When alpha-Gd₂Si₂O₇ is calculated with r²SCAN, the electron density of states mass is 28 m_e, the effective density of conduction states at 300 K is 3.8e+21 per cm³, the distance to the next conduction band of its spin is 0.00 eV, the distance to the conduction bottom of the other spin is 0.14 eV, the hole mass is 11 m_e and the hole density of states mass is 5.9 m_e. We ran r2SCAN+U on Ga₂CrVO₆ [R3] and found that its electron density of states mass is 8.3 m_e, its effective density of conduction states at 300 K is 6.1e+20 per cm³, its distance to the next conduction band of its spin is 1.13 eV, its distance to the conduction bottom of the other spin is 1.08 eV, its hole mass is 6.9 m_e and its hole density of states mass is 12 m_e. When BaSrDyNbO₆ [P1̄] is calculated with r²SCAN, the electron density of states mass is 2.0 m_e, the effective density of conduction states at 300 K is 7.1e+19 per cm³ and the distance to the next conduction band is 0.01 eV. When Se₂S [P1] is calculated with r2SCAN+rVV10, the electron density of states mass is 2.8 m_e, the effective density of conduction states at 300 K is 1.2e+20 per cm³, the distance to the next conduction band is 0.25 eV, the hole mass is 0.91 m_e, the hole density of states mass is 1.7 m_e and the effective density of valence states at 300 K is 5.5e+19 per cm³.